DFT results

NiCu3 in C2/m by DFT (r2SCAN) -> volume-normalised absorption cross-section of a small spherical particle in water over 400–700 nm 19 μm²/μm³, volume-normalised absorption cross-section of a small spherical particle in water over 700–1350 nm 4.3 μm²/μm³
Al3CoFe in C2/m by DFT (r2SCAN) -> crystallographic density Dx 5.38 g/cc, E_coh 4.37 eV atom⁻¹, DOS at the Fermi level 0.158 per eV per atom
SnAgSb2Te4 in P2/m by r2SCAN+rVV10 -> CIELAB lightness L* 89, CIE 1976 a* coordinate 0.00, CIELAB yellow-blue coordinate b* -2, C* (CIELAB color) 2
tetragonal CuInS2(110) on top of cubic BeTe(110) by r2SCAN+rVV10 with HSE06 band edges (remark: this method missed its lab check) -> conduction-band edge of CuInS2 above that of BeTe -1.62 eV
Sn3Pd4YBa2 in P-4m2 by DFT (r2SCAN) -> Ba 5p orbital occupancy per atom 6.0, EF-referenced center of mass of the occupied Ba 5p partial DOS -13.59 eV, Y 4d orbital occupancy per atom 2.0, EF-referenced center of mass of the occupied Y 4d partial DOS -2.29 eV, Pd 4d orbital occupancy per atom 9.4, EF-referenced center of mass of the occupied Pd 4d partial DOS -3.15 eV
Co3Mg2P in P63/mmc by DFT (r2SCAN) -> mean Bader atomic volume of magnesium 5.4 Å^3, mean Bader atomic volume of cobalt 16.0 Å^3, mean Bader atomic volume of phosphorus 18.9 Å^3
InZnRh2 in P4/mmm, +2% biaxial strain in the (110) plane by DFT (PBEsol) -> minimum optical phonon frequency ω_min at the Γ point (imaginary modes negative) 113.2 cm⁻¹
Co2Si in Pnma by DFT (r2SCAN) (remark: without LO-TO splitting) -> maximum zone-center phonon frequency (no LO-TO splitting) 425 cm⁻¹
AuAg2Mg3Y3 in P-62m by DFT (r2SCAN) -> Drude plasma energy ħΩ_p 3.77 eV, rms electron group velocity at EF 4.00 ×10⁵ m/s, ρ0λ product 15.3 ×10⁻¹⁶ Ω m², minimum plasma frequency 3.03 eV, largest principal plasma frequency 4.92 eV, electrical resistivity times electron mean free path (ρ·λ) for transport along the best axis 8.70 ×10⁻¹⁶ Ω m²
Ga6Zr10C in P-31m by DFT (r2SCAN) -> Tc with μ* = 0.10 4.5 K, Tc with μ* = 0.16 2.2 K
tetragonal In(110)/cubic Cu3TaS4(100) by r2SCAN+rVV10 -> d_min (film–substrate) 2.70 Å
V3WSe8 in Cm by r2SCAN+D3(BJ) -> average spacing between adjacent layers 6.323 Å
ThNiH3 in Cmcm, (021) surface by RPBE -> RPBE ΔE_ads(*H) -0.64 eV
Ta3C2 in P4/nmm by DFT (r2SCAN) -> ΔHf -0.57 eV atom⁻¹
TaNiO4 in P2/c by r2SCAN+U -> electron effective mass m* 0.86 m0
CsCa(CO3)F in P-62m, at 300 K by DFT (r2SCAN) -> cubic anharmonicity of the forces at classical thermal amplitudes as a percentage of the harmonic term 14
Ca4InSn3 in Pmm2 by DFT (r2SCAN) -> In 5s orbital occupancy per atom 1.5, EF-referenced center of mass of the occupied In 5s partial DOS -5.36 eV, In 5p orbital occupancy per atom 2.9, EF-referenced center of mass of the occupied In 5p partial DOS -1.73 eV, Sn 5s orbital occupancy per atom 1.6, EF-referenced center of mass of the occupied Sn 5s partial DOS -7.41 eV
Ti4SnGeC2 in P-6m2 by DFT (r2SCAN) -> mean atomic volume 14.1 Å^3/atom
ordered RuAs1.5P0.5 in Pm by DFT (r2SCAN) -> electron eff. mass (5° off the (100) normal) 0.49 m0, conduction-band effective mass along b 0.70 m0, me* (5° from [001]) 2.0 m0
HgZn6S6Se in R3m by PET-OMat-S (machine-learned potential) (remark: without LO-TO splitting) -> maximum zone-center phonon frequency (no LO-TO splitting) 325 cm⁻¹
NiIr2InB in P4/mmm by DFT (r2SCAN) -> second-order elastic constant C11 449 GPa, second-order elastic constant C12 162 GPa, second-order elastic constant C13 128 GPa, second-order elastic constant C33 352 GPa, second-order elastic constant C44 43.4 GPa, second-order elastic constant C66 96.7 GPa
Au2SbS2 in C2/m by r2SCAN+SOC (remark: The undoped crystal's own electrons and holes change the coefficient by 10 μV/K or more up to 10¹⁸ per cm³ at 600 K and up to 10¹⁹ at 900 K, and the second set's often at heavier doping and lower temperature too. Those values, of which some even have their sign reversed, hang on the gap, and on giving electrons and holes the same relaxation time. r2SCAN usually makes a gap too narrow. HSE06 gives these bands a gap of 1.18 eV) -> conductivity-to-relaxation-time ratio (undoped, most conductive direction, 600 K) 0.022 ×10¹⁸ per Ω m s, conductivity-to-relaxation-time ratio (undoped, most conductive direction, 900 K) 0.43 ×10¹⁸ per Ω m s, σ2/τ (undoped, 600 K) 0.0055 ×10¹⁸ per Ω m s, σ2/τ (undoped, 900 K) 0.10 ×10¹⁸ per Ω m s, undoped electrical conductivity normalised by relaxation time τ (third principal axis, 600 K) 0.0014 ×10¹⁸ per Ω m s, undoped electrical conductivity normalised by relaxation time τ (third principal axis, 900 K) 0.020 ×10¹⁸ per Ω m s
Li2CrP2O8 in Cc by r2SCAN+U -> E above hull 52 meV atom⁻¹, crystallographic density Dx 2.73 g/cc
Y2OS in P4/nmm by DFT (r2SCAN) -> plasmonic FOM (−Re ε/Im ε) at 633 nm 0.42, fraction of incident sunlight absorbed by an opaque specimen 51 %, daylight transmittance of a 10 nm film 55 %, spectral width of the hyperbolic regime 0.00 eV, ⟨ε2^inter⟩ (800–2500 nm) 28